First-principles data

Formula, Space group, Theory, Total magnetic moment [μB/formula unit]
Sr2Ag17, R-3m, DFT-r2SCAN, 0.00